compound  symmetry  system  method  remark  result  experiment
Cs₃Ca₂Cl₇  I4/mmm  -  r2SCAN+rVV10  -  magnetic moment 0.00 μB/atom  -
AgPbI₃  Cmc2₁  -  r2SCAN+rVV10  -  band centre from the valence band top (filled shells, I 5p) -1.79 eV  -
beta-Ta  P42/mnm  -  DFT-PBEsol  -  magnetic moment 0.00 μB/atom  -
LaCo₂GeP  I4mm  -  DFT (r2SCAN)  -  elastic constant (C11) 245 GPa; elastic constant (C12) 56.6 GPa; elastic constant (C13) 79.6 GPa; elastic constant (C33) 125 GPa; elastic constant (C44) 91.8 GPa; elastic constant (C66) 74.4 GPa  -
orthorhombic LaS₂  -  -  DFT (r2SCAN)  -  elastic constant (C11) 131 GPa; elastic constant (C12) 41.4 GPa; elastic constant (C13) 37.5 GPa; elastic constant (C22) 145 GPa; elastic constant (C23) 47.1 GPa; elastic constant (C33) 116 GPa  -
AlVTe₂O₈  P2₁/c  -  PBE0  -  formation energy -1.85 eV/atom  -
InTiSnCl6  C2  -  r2SCAN+U+rVV10  -  formation energy -1.40 eV/atom  -
La₂MgAg₃Zn₄  P-4m2  -  DFT (r2SCAN)  -  states at the Fermi level per eV per atom of its element (La 5d) 1.37; states at the Fermi level per eV per atom of its element (La 4f) 0.14; states at the Fermi level per eV per atom of its element (Ag 4d) 0.051; states at the Fermi level per eV per atom of its element (Zn 3d) 0.008  -
IrPTe  P2₁3  T = 600 K  DFT (r2SCAN)  -  frequency below which heat is carried in 100 nm grains (50%) 91 cm-1; frequency below which heat is carried in 100 nm grains (90%) 131 cm-1  -
ordered BeSiAs₀.₅P₁.₅  C2  Al incorporated on the Si sublattice  r2SCAN with HSE06 band edges  -  transition level above valence band (0/-1) 0.06 eV; transition level below conduction band (0/-1) 1.62 eV  -
ScMo₅  C2/m  -  DFT (r2SCAN)  -  states at the Fermi level 0.64 per eV per atom  -
Cu₃SbTe₂S₂  P1  -  GAM  doubtful: it includes the strain energy of another functional's geometry  energy of mixing from Cu3SbS4 and Cu3SbTe4 in the I-42m structure 36.10 meV/atom  -
Y₂ZnSi₂  Immm  -  DFT (LDA)  -  volume 19.1 Å³/atom  -
TiNbCrMnNi  Cm  -  DFT (r2SCAN)  the magnetic order is undecided  magnetic moment 0.00 μB/atom  -
Mg2ZnAsN  P4/mmm  -  hybrid DFT (HSE06)  -  theoretical least direct gap 0.79 eV; theoretical band gap with spin-orbit coupling 0.68 eV  -
PtPd₂Cu₉  P4/mmm  -  r2SCAN-L  doubtful: it includes the strain energy of another functional's geometry  formation energy -0.11 eV/atom  -
Hf5Ge3 on AlN(0001)  -  -  DFT (r2SCAN)  -  interface energy 2.17 J/m²  -
TlErP₂Se₆  P2₁  -  r2SCAN+rVV10  -  electron density of states mass 1.6 m_e; effective density of conduction states at 300 K 5e+19 per cm³; distance to the next conduction band 0.32 eV; hole mass 1.0 m_e; hole density of states mass 1.1 m_e; effective density of valence states at 300 K 2.9e+19 per cm³  -
crystalline MoTiC2 on amorphous HfSiO4  -  -  r2SCAN with HSE06 band edges  a learned potential made the glass; doubtful  hole barrier 4.205 eV  -
C₄H₁₄Cl₂N₂O  C2/c  -  r2SCAN + SOC  -  valence spin splitting 0.00 meV; valence spin splitting coefficient α 0.00 eV Å; conduction spin splitting 0.00 meV; conduction spin splitting coefficient α 0.00 eV Å  -
Cu₂AuZn₅  Fmmm  -  DFT (r2SCAN)  -  permittivity at 633 nm (ε1) -17; permittivity at 633 nm (ε2) 18  -
Ge3Si2C3  Fmm2  -  DFT (r2SCAN)  -  formation energy 0.28 eV/atom  -
Ag3B6O10I  Pnma  -  DFT (r2SCAN)  -  electron density of states mass 0.69 m_e; effective density of conduction states at 300 K 1.4e+19 per cm³; distance to the next conduction band 0.57 eV; hole mass 3.2 m_e; hole density of states mass 4.5 m_e; effective density of valence states at 300 K 2.4e+20 per cm³  -
GdNpPO  Pmc2₁  Mössbauer hyperfine parameters of 237Np  DFT (r2SCAN)  -  isomer shift against NpAl2 (Np) 15 mm/s  -
Pd₆Cu₂Ga  Fmmm  -  DFT (r2SCAN)  -  absorption of a small sphere in water (400 to 700 nm) 21 μm²/μm³; absorption of a small sphere in water (700 to 1350 nm) 4.6 μm²/μm³  -
Zn₃S₂Se  Pmn2₁  -  TASK  -  theoretical smallest direct gap 3.206 eV  -
chalcopyrite CdGeAs₂  -  -  optB88-vdW  -  bulk modulus 54 GPa  bulk modulus = 69.7 GPa
ZrP2Se6  R3  -  r2SCAN and r2SCAN+rVV10  -  electronic permittivity 7.47; ionic permittivity 2.95; refractive index 2.73; birefringence 0.569; reflectance below the gap 0.216; electronic polarisability 39.9 Å³ per formula unit  -
CaAs2O6  P63/mcm  -  DFT (r2SCAN)  -  density 4.57 g/cm³; energy above competing phases 6 meV/atom; cohesive energy 4.69 eV/atom  -
ordered Sc₀.₁₂₅Al₀.₈₇₅N  Cm  -  DFT (r2SCAN)  -  elastic constant (C44) 108 GPa; elastic constant (C55) 110 GPa; elastic constant (C66) 110 GPa; elastic constant (C15) -1.8 GPa; elastic constant (C25) 4.1 GPa; elastic constant (C35) -0.3 GPa  -
YNi₄B  P6/mmm  -  DFT (r2SCAN)  metallic, and in good metals electrons carry most of the heat  electronic thermal conductivity by Wiedemann Franz at 300 K 40 W/(m K); bulk over shear modulus 2.09; longitudinal sound speed 6.12 km/s; transverse sound speed 3.31 km/s; mean sound speed 3.69 km/s; Debye temperature 478 K; minimum lattice thermal conductivity 1.3 W/(m K)  YNi4B (phase not stated): Debye temperature = 458 K (calorimetric, low-temperature value, T < 12 K)
Hf₃O₃N₂  Cm  N vacancy defect, Wyckoff site 2a, x = 0.82, y = 0, z = 0.06  hybrid DFT (HSE06)  further charges may be stable  transition level above valence band (+3/+2) 1.75 eV; transition level below conduction band (+3/+2) 2.79 eV; transition level above valence band (+2/+1) 2.44 eV; transition level below conduction band (+2/+1) 2.11 eV; transition level above valence band (+1/0) 3.97 eV; transition level below conduction band (+1/0) 0.57 eV  -